First-principles data

[r2SCAN meta-GGA] trigonal La6FeSn2S14 in P3, no. 143 (remark: without LO-TO splitting): highest phonon wavenumber at q = 0 (without LO–TO splitting) = 393 cm^-1
[PET-MAD-S 1.6 (machine-learned potential)] trigonal Ti3TaIn2C2 in P3m1, no. 156: lowest ω_opt(Γ) (< 0 if imaginary) = 46.78 cm^-1
[r2SCAN meta-GGA] In2(TeO3)3 in Pnma: calculated minimum direct band gap with spin-orbit coupling = 3.54 eV
[r2SCAN meta-GGA] FrCm(SeO4)2 in P-3: largest spin magnetic moment in an atom-centered sphere = 6.41 μ_B
[r2SCAN meta-GGA] antiperovskite Ti3AlC: average volume per atom = 14.5 Å3/atom
[r2SCAN with HSE06 band edges] CsSbF4 in Pbam, Te on Sb's site, site 4g at 0.03 0.37 0, in the growth that favours it most (remark: further charges may be stable): charge-state +1 formation energy (E_F at the VB maximum) = -1.89 eV, charge-state 0 formation energy (E_F at the VB maximum) = 1.90 eV, charge-state -1 formation energy (E_F at the VB maximum) = 4.46 eV
[r2SCAN meta-GGA] trigonal Ba3Sc2WO9 in P-3m1, no. 164: E_above_hull = 0.0 meV per atom, E_coh per atom = 6.51 eV atom⁻¹, volumetric mass density = 6.56 g/cm^3, E_form (SOC) = -3.322 eV atom⁻¹
[HISS] hexagonal ordered Ta0.5Nb0.5C in P-6m2, no. 187 (remark: doubtful): mean density of states in a window of roughly ±0.4 eV centred on E_F = 0.302 states/eV per atom